{"formula": "Sr3BiN", "sg": "Pm-3m", "case": "bismuth self-interstitial (Bi_i), at the chemical potential limit most favorable to the defect", "xc": "r2SCAN+rVV10 with HSE06 band edges", "formation energy with the Fermi level at midgap [eV]": 3.97}
{"formula": "tetragonal Cu2BeSiTe4", "sg": "I-42m", "case": "Sm substituting for Cu, optimal growth conditions for forming the defect", "xc": "r2SCAN+rVV10 with HSE06 band edges", "remark": "further charges may be stable", "formation energy with the Fermi level at midgap [eV]": 3.25}
{"formula": "AgZnInSe3", "sg": "Cm", "case": "magnesium-for-indium substitution (Mg_In), at the chemical potential limit most favorable to the defect", "xc": "r2SCAN+rVV10 with HSE06 band edges", "remark": "further charges may be stable", "formation energy with the Fermi level at midgap [eV]": 0.28}
{"formula": "MgSn2O3", "sg": "Pnma", "case": "N on O's site, site 4c at 0.09 0.25 0.05, in the growth that favours it most", "xc": "r2SCAN with HSE06 band edges", "remark": "further charges may be stable", "formation energy with the Fermi level at midgap [eV]": 1.62}
{"formula": "tetradymite-type Sb2Te2Se", "sg": "R-3m", "case": "Te on Sb's site, in the growth that favours it most", "xc": "r2SCAN+rVV10 with HSE06 band edges", "remark": "further charges may be stable", "formation energy with the Fermi level at midgap [eV]": 0.65}
{"formula": "Na5Nd4Si4O16F", "sg": "I-4", "case": "zirconium-for-neodymium substitution (Zr_Nd), at the chemical potential limit most favorable to the defect", "xc": "r2SCAN with HSE06 band edges", "remark": "further charges may be stable", "formation energy with the Fermi level at midgap [eV]": -0.35}
{"formula": "delafossite copper scandium oxide", "sg": "R-3m", "case": "antisite copper on the scandium sublattice (Cu_Sc), at the chemical potential limit most favorable to the defect", "xc": "r2SCAN with HSE06 band edges", "formation energy with the Fermi level at midgap [eV]": 0.04}
{"formula": "rhombohedral bismuth telluride", "case": "antimony-for-tellurium substitution (Sb_Te), 6c site at fractional coordinates (0, 0, 0.21), growth optimized for forming this defect", "xc": "r2SCAN+rVV10 with HSE06 band edges", "formation energy with the Fermi level at midgap [eV]": 0.29}
{"formula": "MgZn2O3", "sg": "Imm2", "case": "Zn on Mg's site, in the growth that favours it most", "xc": "r2SCAN with HSE06 band edges", "remark": "Its formation energy is below zero at every Fermi level, so either the crystal takes up this defect in bulk, or a competing phase that would limit it isn't listed", "formation energy with the Fermi level at midgap [eV]": -0.13}
{"formula": "half-Heusler zirconium nickel tin", "sg": "F-43m", "case": "boron-for-tin substitution (B_Sn), at the chemical potential limit most favorable to the defect", "xc": "r2SCAN with HSE06 band edges", "formation energy with the Fermi level at midgap [eV]": 3.13}
{"formula": "ordered ZnSe0.875S0.125", "sg": "F-43m", "case": "antisite selenium on the sulfur sublattice (Se_S), at the chemical potential limit most favorable to the defect", "xc": "r2SCAN with HSE06 band edges", "remark": "Its formation energy is below zero at every Fermi level, so either the crystal takes up this defect in bulk, or a competing phase that would limit it isn't listed", "formation energy with the Fermi level at midgap [eV]": -0.14}
{"formula": "t-tellurium", "case": "selenium on a lattice site (Se_Te), at the chemical potential limit most favorable to the defect", "xc": "r2SCAN+rVV10 with HSE06 band edges", "formation energy with the Fermi level at midgap [eV]": 0.04}
{"formula": "KNa2YSi6O15", "sg": "Imma", "case": "nitrogen-for-oxygen substitution (N_O), 8h site at (0, 0.12, 0.41), under the most favorable growth conditions for the defect", "xc": "r2SCAN with HSE06 band edges", "remark": "further charges may be stable", "formation energy with the Fermi level at midgap [eV]": 1.76}
{"formula": "BaCu2O2", "sg": "I4_1/amd", "case": "nitrogen-for-oxygen substitution (N_O), at the chemical potential limit most favorable to the defect", "xc": "r2SCAN with HSE06 band edges", "formation energy with the Fermi level at midgap [eV]": 3.17}
{"formula": "cinnabar-type mercury telluride", "case": "antisite tellurium on the mercury sublattice (Te_Hg), at the chemical potential limit most favorable to the defect", "xc": "r2SCAN+rVV10 with HSE06 band edges", "remark": "further charges may be stable", "formation energy with the Fermi level at midgap [eV]": 0.72}
{"formula": "KAg5S3", "sg": "P-62c", "case": "barium-for-potassium substitution (Ba_K), 2a site (0, 0, 0), most favorable growth conditions for the defect", "xc": "r2SCAN with HSE06 band edges", "formation energy with the Fermi level at midgap [eV]": 0.02}
{"formula": "CuMg2AlSe4", "sg": "I-42m", "case": "antisite magnesium on the copper sublattice (Mg_Cu), at the chemical potential limit most favorable to the defect", "xc": "r2SCAN with HSE06 band edges", "formation energy with the Fermi level at midgap [eV]": 0.31}
{"formula": "LaYZn2As2O2", "sg": "P4mm", "case": "Mg on La's site, in the growth that favours it most", "xc": "r2SCAN with HSE06 band edges", "formation energy with the Fermi level at midgap [eV]": 0.54}
{"formula": "ordered CdTe0.25Se0.75", "sg": "Pmm2", "case": "antisite tellurium on the cadmium sublattice (Te_Cd), 1a site (0, 0, 0), most favorable growth conditions for the defect", "xc": "r2SCAN+rVV10 with HSE06 band edges", "formation energy with the Fermi level at midgap [eV]": 1.64}
{"formula": "BaMg5As4", "sg": "P-3m1", "case": "lanthanum-for-barium substitution (La_Ba), at the chemical potential limit most favorable to the defect", "xc": "r2SCAN with HSE06 band edges", "formation energy with the Fermi level at midgap [eV]": -0.43}
{"formula": "RuPS", "sg": "P21/c", "case": "O on S's site, in the growth that favours it most", "xc": "r2SCAN with HSE06 band edges", "remark": "further charges may be stable", "formation energy with the Fermi level at midgap [eV]": 1.84}
{"formula": "chalcopyrite copper gallium telluride", "case": "tellurium monovacancy (V_Te), at the chemical potential limit most favorable to the defect", "xc": "r2SCAN+rVV10 with HSE06 band edges", "remark": "further charges may be stable", "formation energy with the Fermi level at midgap [eV]": 2.38}
{"formula": "1:2 ordered perovskite barium magnesium niobate", "case": "magnesium monovacancy (V_Mg), at the chemical potential limit most favorable to the defect", "xc": "r2SCAN with HSE06 band edges", "remark": "further charges may be stable", "formation energy with the Fermi level at midgap [eV]": 1.32}
{"formula": "hafnium disulfide", "sg": "Fd-3m", "case": "aluminum-for-hafnium substitution (Al_Hf), at the chemical potential limit most favorable to the defect", "xc": "r2SCAN with HSE06 band edges", "formation energy with the Fermi level at midgap [eV]": 1.01}